Calculated properties

Au2 Sn2 Sr1 (space group P-1) by SevenNet-0 (machine-learned potential) -> cell volume V 132.2 Å³, number of atoms in the cell 5
Ag1 Ga1 S1 Se1 (space group Cc) by HSE06+D3 -> volume of the conventional unit cell (Z = 4) 357.0 Å³
YZrBi (space group P4/nmm) by SevenNet-0 (machine-learned potential) -> unit cell volume (Z = 2) 162.9 Å³
Au3AgCu2 (space group P4/mmm) by EAM (force field) -> conventional cell volume 91.32 Å³, number of formula units Z 1, volume per atom 15.22 Å³
ZrO2 (space group P42/nmc) by rigid-ion Morse (force field) (remark: doubtful: this method may have relaxed the cell to another structure than the given one) -> unit-cell volume 66.04 Å³, number of formula units Z 2, volume per atom 11.01 Å³
Ga1 Ge1 N2 Ti4 (space group P-6m2) by DFT-PBEsol -> unit cell volume 100.5 Å³, number of formula units Z 1
ordered Mg$_{0.75}$Zn$_{0.25}$Se (space group I-42m) by DFT (r2SCAN) -> unit cell volume (16 atoms) 406.2 Å³
cadmium carbodiimide (space group R-3m) by DFT (r2SCAN) -> unit cell volume (hexagonal axes) 158.5 Å³, number of formula units Z 3, volume per atom 13.21 Å³
Ba3S4I2 (space group C2/c) by r2SCAN+rVV10 -> unit-cell volume (Z = 4) 1186 Å³
cubic potassium metatantalate by vdW-DF2 -> conventional cell volume (Z = 1) 67.52 Å³
F5 Ga1 Hg1 (space group Immm) by DFT (r2SCAN) -> cell volume V (14 atoms) 206.2 Å³
Al1 H1 Mn2 (space group I-4m2) by DFT (r2SCAN) -> cell volume 89.60 Å³, number of formula units Z 2
TaCoRu (space group P63/mmc) by hybrid DFT (HSE06) -> cell volume V 80.67 Å³, number of formula units Z 2
Ge1 Li2 S1 Se2 (space group Cmc2$_{1}$) by DFT (r2SCAN) -> unit cell volume (Z = 4) 544.7 Å³, volume per atom 22.70 Å³
K1 Na1 Te2 Zn1 (space group I-4m2) by DFT-PBEsol -> conventional cell volume 303.6 Å³, number of atoms in the cell 10, volume per atom 30.36 Å³
Si5 Sn1 (space group P31m) by DFT-PBE -> conventional cell volume (12 atoms) 272.1 Å³